First-principles data

formula, symmetry, theory, result, experiment
orthorhombic NiPt3Te4, Fmmm, PBEsol+DMFT, Sommerfeld constant 3.928 mJ/(mol K²), -
MgSnTe2, R-3m, r²SCAN+rVV10, hull distance 54 meV per atom; cohesive energy of the solid 3.18 eV per atom; Fermi-level density of states 0.02 per eV per atom; band value of the electronic specific heat coefficient 0.24 mJ/(mol K²); calculated density 5.67 g/cc; formation energy with SOC -0.591 eV per atom, -
Sc6ZnSb2, P-62m, DFT (r2SCAN), hull distance 22 meV per atom; cohesive energy of the solid 4.09 eV per atom; Fermi-level density of states 0.53 per eV per atom; band value of the electronic specific heat coefficient 11.16 mJ/(mol K²); calculated density 4.67 g/cc; formation energy with SOC -0.676 eV per atom, -
trigonal BiGaSbO6, P-31c, DFT (r2SCAN), hull distance 72 meV per atom; cohesive energy of the solid 4.27 eV per atom; Fermi-level density of states 0.23 per eV per atom; band value of the electronic specific heat coefficient 4.86 mJ/(mol K²); calculated density 7.46 g/cc; formation energy with SOC -1.456 eV per atom, -
tetragonal lead titanate (PbTiO3), P4mm, DFT (r2SCAN), phonon entropy at 50 K 14.0 J/(mol K); phonon entropy at 100 K 38.0 J/(mol K); phonon entropy at 200 K 84.5 J/(mol K); phonon entropy at 298 K 121.5 J/(mol K); phonon entropy at 600 K 198.5 J/(mol K); phonon entropy at 1000 K 259.5 J/(mol K), "standard entropy = 111.9 J/(mol K) (macedonite, 298.15 K)"
orthorhombic LaNi2Al3, Cmcm, DFT (r2SCAN), hull distance 0.0 meV per atom; cohesive energy of the solid 4.66 eV per atom; Fermi-level density of states 0.42 per eV per atom; band value of the electronic specific heat coefficient 5.94 mJ/(mol K²); calculated density 5.54 g/cc, -
rock salt gadolinium phosphide (GdP), -, DFT (r2SCAN), hull distance 0.0 meV per atom; cohesive energy of the solid 5.49 eV per atom; Fermi-level density of states 0.08 per eV per atom; band value of the electronic specific heat coefficient 0.36 mJ/(mol K²); calculated density 6.60 g/cc, density = 6.668 g/cm³ (X-ray)
Ca3MgAu3, Cmcm, DFT (r2SCAN), hull distance 40 meV per atom; cohesive energy of the solid 3.34 eV per atom; Fermi-level density of states 0.54 per eV per atom; band value of the electronic specific heat coefficient 8.96 mJ/(mol K²); calculated density 7.05 g/cc; formation energy with SOC -0.753 eV per atom, -
orthorhombic Ti3CoIr2Ga2Al, Amm2, DFT (r2SCAN), hull distance 34 meV per atom; cohesive energy of the solid 5.47 eV per atom; Fermi-level density of states 0.32 per eV per atom; band value of the electronic specific heat coefficient 6.75 mJ/(mol K²); calculated density 9.57 g/cc; formation energy with SOC -0.771 eV per atom, -
orthorhombic Ti3Pd2Zn, Pmmm, DFT (r2SCAN), hull distance 45 meV per atom; cohesive energy of the solid 4.40 eV per atom; Fermi-level density of states 0.73 per eV per atom; band value of the electronic specific heat coefficient 10.32 mJ/(mol K²); calculated density 7.58 g/cc, -
Y6PtIn2, P-62m, DFT (r2SCAN), hull distance 14 meV per atom; cohesive energy of the solid 4.58 eV per atom; Fermi-level density of states 0.66 per eV per atom; band value of the electronic specific heat coefficient 14.04 mJ/(mol K²); calculated density 6.25 g/cc; formation energy with SOC -0.669 eV per atom, -
orthorhombic BaNiPu2S4, Cmcm, DFT (r2SCAN), hull distance 36 meV per atom; cohesive energy of the solid 5.08 eV per atom; Fermi-level density of states 0.11 per eV per atom; band value of the electronic specific heat coefficient 2.16 mJ/(mol K²); calculated density 7.28 g/cc; formation energy with SOC -1.928 eV per atom, -